Calculated properties

Within r2SCAN meta-GGA, ScMnCo$_4$Al$_2$ intermetallic (space group I4$_1$/amd) is found to have a density of 6.53 g/cm³, a cohesive energy of 4.54 eV/atom and a states at Fermi level of 0.34 per eV per atom.
LiZrSiP (space group P4/nmm) was studied in DFT-LDA (remark: without LO-TO splitting), where its highest zone-center phonon equals 520 cm⁻¹.
thallium niobium telluride (TlNbTe$_2$) (space group R3m) was studied in r2SCAN meta-GGA, where its share of sunlight that a flat surface absorbs equals 57 %, its plasmonic quality −ε1/ε2 at 633 nm equals 0.00, its reflectance at 633 nm equals 36 % and its transmittance of daylight through a film 10 nm thick equals 29 %.
Within HSE06 hybrid DFT, rock salt PbSe (+3.6% uniaxial strain along [001], other dimensions held) is found to have a calculated smallest direct gap of 0.814 eV. Experimentally, unstrained PbSe (rocksalt, Fm-3m) has a smallest direct gap of 0.29 eV (300 K, direct).
Within r2SCAN meta-GGA, TlBCl4 (space group I41/amd) is found to have a density of 3.37 g/cm³ and a cohesive energy of 3.37 eV/atom.
NaMgBi intermetallic (space group Cmc2$_1$) was studied in r2SCAN meta-GGA, where its calculated band gap equals 0.40 eV.
BaHg$_2$Tl$_7$ intermetallic (space group P4/mmm) was studied in r2SCAN+rVV10, where its formation energy equals -0.16 eV per atom.
Within r2SCAN meta-GGA, Na$_2$MgSiS$_4$ (space group C2) is found to have a density of 2.08 g/cm³, an energy above competing phases of 25 meV/atom and a cohesive energy of 3.83 eV/atom.
Within optB86b-vdW, verbeekite (PdSe$_2$) is found to have a density of 7.23 g/cm³, an energy above competing phases of 9 meV/atom and a states at Fermi level of 0.22 per eV per atom. As measured, PdSe2 (distorted pyrite-type orthorhombic, Pbca) has a density of 6.77 g/cm³.
KCo2O4 (space group C2/m) (double counting: following, kelvin: 600) was studied in PBEsol+DMFT at 600 K, where its magnetic ions' share of the states at the poorer edge of the gap by DMFT, taken as 0 if there is no gap or a wide band sets it equals 0.0 %.
Within DFT (PBEsol), D022 TiAl3 (space group I4/mmm) is found to have a lowest optical phonon at the zone centre (negative if imaginary) of 202.9 cm⁻¹, a resistivity from phonons at 300 K (in the basal plane) of 9.733 μΩ cm, a resistivity from phonons at 300 K (along c) of 10.49 μΩ cm, an electron-phonon coupling constant λ of 0.161 and an electrons' mean free path at 300 K of 15.32 nm. Experiment gives TiAl3 (I4/mmm) a resistivity of 20 μΩ cm (film, approximate value).
Within r2SCAN meta-GGA, potassium nickel phosphide (K$_2$NiP) (space group Cmcm) is found to have a formation energy of -0.29 eV per atom.
BaY2F8 (space group C2/m) was studied in r2SCAN+rVV10, where its magnetic moment equals 0.00 μB per atom.
Within DFT (PBE), tantalum boride (TaB) (space group Fm-3m) is found to have a density of 13.11 g/cm³, an energy above competing phases of 154 meV/atom, a cohesive energy of 7.86 eV/atom and a states at Fermi level of 0.17 per eV per atom. As measured, TaB (CrB type, Cmcm) has a density of 14190 kg/m³.
Within r2SCAN meta-GGA, Li$_5$SrIr$_2$ intermetallic (space group P4/mmm) is found to have a formation energy of 0.05 eV per atom.
LiMg$_2$In$_2$ intermetallic (space group Immm) was studied in r2SCAN meta-GGA, where its formation energy equals -0.21 eV per atom.